When HfTiS4 (C2/m) is calculated with r²SCAN+rVV10, the K/μ is 1.41, the longitudinal elastic wave velocity (v_l) is 4.08 km/s, the sound velocity v_T (shear mode) is 2.46 km/s, the Debye velocity is 2.72 km/s, the Θ_D is 294 K and the minimum phonon thermal conductivity is 0.66 W/m-K.
We ran r2SCAN on Sc3Ag2In3 (P-62m) and found that its optical absorption per unit volume of a small spherical particle in water between 400 and 700 nm is 18 μm²/μm³ and its optical absorption per unit volume of a small spherical particle in water between 700 and 1350 nm is 6.1 μm²/μm³.